Calculated properties

Formula; Space group; Case; Method; Remark; Result
CoNi2Al4(0001) surface; R-3m; slab thickness = 6.5 Å; vdW-DF-cx; -; density of states within about 0.2 eV of the Fermi level 0.277 states/eV per atom
ZrSn2Te6; C2/m; -; r2SCAN+D3(BJ); doubtful: it relaxed to a cell whose proportions differ from the given one's by over 8%; "density of states within about 0.2 eV of the Fermi level 0.442 states/eV per atom; shear modulus (Hill average) 12.11 GPa; Young's modulus (Hill average) 31.50 GPa; Poisson's ratio (Hill average) 0.300"